Calculated properties

Task: estimate the r2SCAN result for the (11-20) surface of Fe6CoRhPt (P-3m1).
Answer: γ_surf 2.29 J/m²

Task: estimate the HSE06 result for Va(O) in ordered AgIn0.5Al0.5O2 (P-3m1) (2d site at (1/3, 2/3, 0.09)) (remark: further charges may be stable).
Answer: charge-state transition level (+1/+2) referenced to the VBM 0.31 eV, charge-state transition level (+1/+2) under the CBM 1.73 eV, charge-state transition level (0/+1) referenced to the VBM 0.77 eV and charge-state transition level (0/+1) under the CBM 1.28 eV

Q: What does r2SCAN give for intermetallic CoPd6Cu (P4/mmm)?
A: The formation energy is -0.02 eV atom⁻¹.

Q: What does r2SCAN give for intermetallic Sc6RhZn3 (P2_1/m)?
A: The average partial charge on scandium by Bader partitioning is 1.33 e, the average partial charge on rhodium by Bader partitioning is -2.69 e and the average partial charge on zinc by Bader partitioning is -1.76 e.

Q: What does r2SCAN shifted to the HSE06 gap give for Zn(H2PO2)2·H2O (P21/c)?
A: The E_onset (direct absorption, α = 1/μm) is 7.01 eV, the theoretical absorption onset energy minus bandgap is 0.26 eV, the E_onset (direct absorption, α = 10/μm) is 7.75 eV, the α_dir(589 nm) is 0.00 per μm and the ideal PCE at 0.5 μm absorber thickness (direct transitions only) is 0.0 %.

Task: estimate the r2SCAN result for intermetallic Pd2CuAg6 (C2/m).
Answer: second-order elastic constant C46 1.1 GPa

Task: estimate the PET-OMAD-S (machine-learned potential) result for ordered Cs0.25K0.25Na0.5CdP (I4mm).
Answer: mean atomic volume 25.5 A^3/atom

Q: What does r2SCAN give for a nearest-neighbor F(O)–O(i) pair in ordered Hf0.5Zr0.5O2 (Pc) (chemically ordered alloy) (remark: the host may rearrange around F_O–O_i(+1); F_O–O_i(-1) has rearranged away from the named sites)?
A: The charge-state transition level (-1/+1) referenced to the VBM is 1.06 eV.

Q: What does HSE06 give for intermetallic Sc2Ir3Ga (P-3m1) (remark: doubtful: it includes the strain energy of another functional's geometry)?
A: The formation energy is -1.08 eV atom⁻¹.

Q: What does r2SCAN give for intermetallic MnRh14Ir (P4/mmm)?
A: The principal component of the electric field gradient at the manganese site is 0.76 ×10²¹ V/m², the quadrupole asymmetry parameter for manganese is 0.00, the modulus of the manganese nuclear quadrupole coupling e²Qq/h is 6.06 MHz and the highest Mn NQR frequency is 1.82 MHz.

Q: What does PBEsol give for the (101) facet of barium zinc selenide (BaZnSe2) (P4_2/m) (12.8 Å thick)?
A: The γ_surf is 0.34 J/m².

Q: What does r2SCAN+rVV10 give for a random alloy of ZnSn(Sb0.104P0.896)2 (I-42d)?
A: The formation energy is -0.23 eV atom⁻¹.

Task: estimate the r2SCAN result for Ag(Rh) (11-fold site) in zirconium rhodium silicide (ZrRh5Si) (P4/mmm) (sublattice concentration 1/20).
Answer: electronic density of states near the Fermi level (within about 0.4 eV) 0.769 states/eV per atom

Q: What does r2SCAN+U+rVV10 give for MnFeGeO4 (Pnma)?
A: The formation energy is -1.85 eV atom⁻¹.

Task: estimate the r2SCAN+rVV10 result for Rb2LiVTe4 (Fddd).
Answer: energy above the convex hull 47 meV/atom, atomisation energy per atom 3.16 eV atom⁻¹, calculated density 4.26 g/cm³ and formation enthalpy with spin-orbit coupling -0.882 eV atom⁻¹

Q: What does r2SCAN give for intermetallic MnFe2 (C2/m)?
A: The second-order elastic constant C11 is 196 GPa, the second-order elastic constant C12 is 86.0 GPa, the second-order elastic constant C13 is 62.9 GPa, the second-order elastic constant C22 is 158 GPa, the second-order elastic constant C23 is 105 GPa and the second-order elastic constant C33 is 180 GPa.

Q: What does r2SCAN give for strontium rhodium vanadium oxide (SrRhV2O8) (P-3m1)?
A: The principal component of the electric field gradient at the vanadium site is -0.53 ×10²¹ V/m², the quadrupole asymmetry parameter for vanadium is 0.00, the modulus of the vanadium nuclear quadrupole coupling e²Qq/h is 0.672 MHz and the highest V NQR frequency is 0.144 MHz.

Task: estimate the r2SCAN+rVV10 with HSE06 band edges result for a bilayer with Mo0.5W0.5Te2 on top of WS2 (remark: this method failed a lab check: barrier for holes).
Answer: VBO (WS2 relative to Mo0.5W0.5Te2) -0.910 eV

Q: What does r2SCAN+rVV10 give for cubic TmNiSb(110)/hexagonal BN(0001)?
A: The interfacial work of separation is 0.40 J/m², the closest atomic contact across the interface is 2.99 Å and the interface dipole potential step ΔV is 0.89 eV.

Q: What does r2SCAN give for LaCoGa4 (Pmma)?
A: The reflectance at 450 nm is 54 %, the reflectance at 550 nm is 58 %, the reflectance at 633 nm is 60 % and the reflectance at 650 nm is 60 %.

Q: What does PBE give for antiferroelectric orthorhombic lead hafnium oxide?
A: The formation energy is -2.50 eV atom⁻¹.

Q: What does r2SCAN give for tin vanadium oxide (SnV6O12) (R-3)?
A: The incompressibility is 222 GPa.

Task: estimate the r2SCAN result for intermetallic BaPtIn3 (I4mm).
Answer: average QTAIM atomic volume of Ba 27.7 Å3, average QTAIM atomic volume of Pt 29.6 Å3 and average QTAIM atomic volume of In 25.9 Å3

Q: What does r2SCAN+rVV10 with the gap of HSE06, with independent particles give for wurtzite lithium bromide?
A: The Im(ñ) of the film at 365 nm is 0.00 and the n_film(365 nm) is 1.74.